Calculated properties

germanium disulfide (P42/nmc) by r²SCAN => cell volume 139.7 Å³, number of formula units Z 2
Zr4Ta4TeSe3 (I4mm) by r2SCAN+D3(BJ) => cell volume 499.2 Å³, number of atoms in the cell 24
AuAg2In2 (Aea2) by GGA-PBEsol => cell volume (Z = 4) 411.6 Å³
MgFeAlCr3O8 (P1) by r2SCAN+U => cell volume (Z = 1) 143.5 Å³, volume per atom 10.25 Å³